| formula | space group | theory | remark | magnetic moment per formula unit [μB] |
|---|---|---|---|---|
| CsPbPuI6 | P312 | r2SCAN+rVV10 | - | 5.00 |
| MgHfN2 | I4_1/amd | r2SCAN | - | 0.00 |
| K2V3O8 | P4bm | r2SCAN+U | the magnetic order is undecided | 1.00 |
| aluminum chloride | P2_1/c | r2SCAN+D4 | - | 0.00 |
| Ca2NiPtP2 | Pmc2_1 | r2SCANh | - | 0.00 |
| AuGe7V16O48 | P1 | r2SCAN+U | the magnetic order is undecided | 1.00 |
| LiSc3C | Pm-3m | r2SCAN | - | 0.00 |
| YPtGa4 | Cmcm | r2SCAN | - | 0.00 |
| MnRuGa2 | Fm-3m | r2SCAN | - | 3.47 |
| stannite copper cobalt tin sulfide | - | r2SCAN | other calculations of this phase find no net moment | 2.96 |
| sodium cuprate(III) | Pmmn | r2SCAN+U | - | 0.00 |
| LuY2ScCl6 | Cm | r2SCAN+rVV10 | - | 0.00 |
| Cs4NiO4 | C2/m | r2SCAN | another spin order may be lower | 2.00 |
| MgZn7Se8 | C2 | r2SCAN | - | 0.00 |
| Y6Th9P16 | R-3m | r2SCAN | - | 0.00 |
| Nb8Co | I4/mmm | r2SCAN | - | 0.00 |